R32 Ni3S2(10-11) on Pnma Sb2S3(100) by r2SCAN+rVV10 with HSE06 band edges (remark: this method failed a lab check: a barrier's change between two metals on one substrate) => E_c − E_F at the interface 0.50 eV, E_F − E_v at the interface 1.29 eV
V2Zn3O8 (space group Cmce) by DFT-r2SCAN => mean atomic volume 11.1 Å³/atom
InYBaO4 (space group P21/c) by DFT-HSE06 => electronic dielectric constant 3.87, refr. index 1.97, linear birefringence 0.021, electronic zero-frequency reflectivity R(0) 0.106, electronic polarizability 12.5 Å³ per formula unit
ZrHf2N4 (space group Cmcm) by DFT-r2SCAN => electron band mass 0.42 m_0
BeGd2CaO5(001) surface (space group Pna21) by DFT-r2SCAN (remark: may be polar) => surface energy 1.55 J m⁻²
LiGaCl4 (space group I-4), at 1 GPa by DFT-r2SCAN => theoretical smallest direct gap 5.287 eV
C10H16AgF6N4P (space group C2/c) by r2SCAN+rVV10 => energy above the ground-state hull 200 meV atom⁻¹, atomisation energy per atom 4.43 eV atom⁻¹, ρ 2.02 g cm⁻³
Ag2BaGeSe4 (space group I222) by r2SCAN+rVV10 and r2SCAN => Fröhlich polaron constant α of conduction electrons 1.13, binding energy of the electron polaron 19 meV, electron polaron mass 0.52 m_0, Fröhlich electron-phonon coupling parameter for holes 1.05, binding energy of the hole polaron 18 meV, polaronic hole mass 0.44 m_0
FeZr2Sb (space group P21/m) by DFT-r2SCAN => D(E_F) with spin-orbit interaction 0.65 per eV per atom
IrNiO4 (space group Cmmm) by DFT-r2SCAN => ΔH_f -0.96 eV atom⁻¹
CaBaGeS4 (space group P21/m), neutral germanium-on-calcium antisite defect (Ge_Ca), 56-atom cell, μ_i = μ_i(pure element) by DFT-PBEsol => defect formation energy 4.16 eV
Ga2Mg29Te32(100) surface (space group P-42m) by r2SCAN+rVV10 => surface energy 0.72 J m⁻²
SbPS (space group P1) by r2SCAN+rVV10 => C24 -1.8 GPa, C25 -1.3 GPa, C26 -1.8 GPa, C34 -22.7 GPa, C35 -2.7 GPa, C36 4.4 GPa
NbK3F8 (space group P63mc) by DFT-r2SCAN => mean Bader effective charge Q_B of K 0.90 e, mean Bader effective charge Q_B of Nb 3.15 e, mean Bader effective charge Q_B of F -0.73 e
Rh3TiZr2 (space group Immm) by DFT-r2SCAN => ΔH_f -0.88 eV atom⁻¹
Ir4Co4RhTi3 (space group P2/m) by r2SCAN+rVV10 => magnetic moment per atom 0.57 Bohr magnetons per atom
Sn4Ca4Sr3 (space group Immm) by DFT-r2SCAN => m_e*[010] 0.18 m_0, electron mass parallel to the a-axis 1.6 m_0, m_e* along c 8.4 m_0
Ga4Sb3As (space group I-42m), silicon-for-gallium substitution (Si_Ga) by r2SCAN+rVV10 with HSE06 band edges => trap level E_t − E_v (1+/0) 0.87 eV, trap depth E_c − E_t (1+/0) 0.00 eV
SrInS2Cl (space group C2/m), on the lattice of SrBiS2Cl by GW (G0W0@r2SCAN) => theoretical E_g 2.63 eV
ZnGeN2 (space group P21/c) by DFT-r2SCAN => single-axis rms displacement u_rms (Zn, 298 K) 0.074 angstrom, single-axis rms displacement u_rms (Ge, 298 K) 0.058 angstrom, single-axis rms displacement u_rms (N, 298 K) 0.067 angstrom
AgC2O2 (space group P21/c) by r2SCAN with spin–orbit coupling => ratio of electrical conductivity to relaxation time along the highest-conductivity axis at 900 K without doping 0.00054 ×10¹⁸ per Ω m s, second-largest principal value of intrinsic σ/τ at 900 K 0.00044 ×10¹⁸ per Ω m s, undoped σ/τ along the least conducting axis at 900 K 0.00043 ×10¹⁸ per Ω m s
R-3 NaBiO3(0001)/R-3c Cr2O3(01-12) by r2SCAN+rVV10 => work of separation W_sep 1.06 J m⁻², shortest interfacial contact distance 1.84 angstrom, dipole potential step across the interface -1.53 eV
NaSO2 (space group P2/c) by DFT-r2SCAN (remark: elastically unstable) => C11 78.1 GPa, C12 14.3 GPa, C13 27.5 GPa, C22 29.3 GPa, C23 12.1 GPa, C33 69.6 GPa
Ca3BiP (space group C2/c) by r2SCAN shifted to the HSE06 gap with spin–orbit coupling => theoretical onset–gap separation (E_onset − E_gap) 0.19 eV, direct absorption edge (α = 10 μm⁻¹) 1.89 eV, α_dir(589 nm) 18 per μm, maximum theoretical PV efficiency for a 0.5-micrometer-thick absorber (direct absorption only) 29.4 %